DFT results

crystal	symmetry	system	theory	area-weighted surface energy of the Wulff shape (MLIP-relaxed slabs, no DFT relaxation) [J m-2]	area fraction of the dominant facet family in the Wulff shape (MLIP-relaxed slabs, no DFT relaxation) [%]	flatness of the Wulff polyhedron based on surface slabs relaxed only with a machine-learned force field	elongation of the equilibrium crystal shape from slabs relaxed with a machine-learned potential rather than DFT	sphericity Ψ of the Wulff construction from slabs optimized with a machine-learned interatomic potential and not with DFT	Wulff area fraction of {001} from slabs relaxed with a machine-learned potential and not with DFT [%]
SrLaAsSe	P4/mmm	face: (0 0 1)	a learned potential, on slabs that it relaxed and DFT didn't	0.62	65	1.06	1	0.81	35
hexagonal Li2O2	-	face: (0 0 1)	a learned potential, on slabs that it relaxed and DFT didn't	0.88	57	1	1.27	0.91	19